compound	symmetry	method	remark	result
Li₂V₂O₃Te₃	R3, No. 146	DFT (PBEsol)	-	unit cell volume (hexagonal axes, 30 atoms) 526.8 Å³
FeScAlVN₄	P4mm, No. 99	r2SCAN meta-GGA	-	volume of the conventional unit cell 76.08 Å³; number of atoms in the cell 8
ordered Mg₀.₆Zn₀.₄O	R3̄m, No. 166	PET-OMAD-S (machine-learned potential)	-	volume of the conventional unit cell (hexagonal axes) 285.2 Å³; number of atoms in the cell 30
ZnGeN2	I-42d	r2SCAN meta-GGA	-	unit cell volume 182.1 Å³; number of atoms in the cell 16
TiNb₂C	P6₃/mmc, No. 194	DFT (PBEsol)	-	unit-cell volume (Z = 2) 117.9 Å³; volume per atom 14.74 Å³
La₅PdBi₂	Pnma, No. 62	r²SCAN+rVV10	-	unit cell volume 1033 Å³; number of formula units Z 4
Al2AsP	P3m1	PET-MAD-S 1.6 (machine-learned potential)	-	unit-cell volume 260.3 Å³; number of formula units Z 3
BeAlBO₄	R3, No. 146	PBE0	-	unit cell volume (hexagonal axes) 1076 Å³; number of formula units Z 18; volume per atom 8.540 Å³
Hf3Cu4Ge4	Immm	r2SCAN meta-GGA	-	cell volume V 338.8 Å³; number of atoms in the cell 22
InGa₄Sb₅	Imm2, No. 44	SevenNet-l3i5 (machine-learned potential)	-	unit cell volume 618.7 Å³; number of formula units Z 2
Sr₂CaOs₉Pt₃Sb₃₆	P3̄, No. 147	r2SCAN meta-GGA	-	unit cell volume 1242 Å³; number of atoms in the cell 51
2H-lead iodide	-	CHGNet 0.3.0+D3(BJ) (machine-learned potential)	doubtful: it relaxed to a cell whose proportions differ from the given one's by over 8%	unit-cell volume (3 atoms) 125.8 Å³; volume per atom 41.93 Å³
copper germanium selenide	P31m, No. 157	r2SCAN meta-GGA	-	volume of the unit cell 261.7 Å³; number of formula units Z 2; volume per atom 21.81 Å³
monoclinic potassium chromium trifluoride	-	r²SCAN+U	-	volume of the conventional unit cell 291.2 Å³; number of atoms in the cell 20; volume per atom 14.56 Å³
CaGa2Se4	P-42m	HISS	-	unit-cell volume 201.8 Å³; number of formula units Z 1; volume per atom 28.83 Å³
InGaAlSb₃	Imm2, No. 44	DFT-LDA	-	volume of the conventional unit cell 362.8 Å³; number of formula units Z 2
PNS	P3₂, No. 145	TM	-	unit cell volume 142.8 Å³; number of atoms in the cell 9
Sc₃Ni	Cmcm, No. 63	r2SCAN meta-GGA	-	unit-cell volume 333.1 Å³; number of atoms in the cell 16
chalcopyrite-type zinc tin phosphide	-	HSE06+D3	-	unit-cell volume (16 atoms) 350.6 Å³
AgCu₂SbO₄	I4̄2m, No. 121	DFT (PBEsol)	-	volume of the conventional unit cell 215.5 Å³; number of atoms in the cell 16
TaNiB2	Pnma	r2SCAN meta-GGA	-	volume of the conventional unit cell 151.8 Å³; number of atoms in the cell 16
half-Heusler MgPtSb	F4̄3m, No. 216	PET-OMat-S (machine-learned potential)	-	unit cell volume (Z = 4) 256.9 Å³
NiRhAs	P4/nmm, No. 129	r2SCAN meta-GGA	-	unit-cell volume 78.48 Å³; number of formula units Z 2
Zr₂Ru₃In	P4/mmm, No. 123	HISS+SOC	-	volume of the unit cell 100.5 Å³; number of atoms in the cell 6
NiPd9In2	P4/mmm	r2SCAN meta-GGA	-	unit cell volume (12 atoms) 183.7 Å³
Mn2Co2Ir2GaAl	P-4m2	r2SCAN meta-GGA	-	unit cell volume 104.6 Å³; number of formula units Z 1
TiNiCu₂	F4̄3m, No. 216	DFT (PBEsol)	-	volume of the conventional unit cell (16 atoms) 193.8 Å³
pyrite-type MgSe₂	-	r2SCAN meta-GGA	-	volume of the unit cell (12 atoms) 271.2 Å³
AlPSiS	P3m1, No. 156	r²SCAN+D3(BJ)	-	unit cell volume 84.46 Å³; number of atoms in the cell 4
NbRu4MoC6	P-6m2	MACE-MPA-0 (machine-learned potential)	-	unit cell volume 120.7 Å³; number of formula units Z 1
CuZnAs	P3̄m1, No. 164	PET-MAD-S 1.6 (machine-learned potential)	-	unit cell volume 101.9 Å³; number of atoms in the cell 6
CdHgSeTe	Pmm2, No. 25	PET-OMat-S (machine-learned potential)	-	unit cell volume 133.8 Å³; number of atoms in the cell 4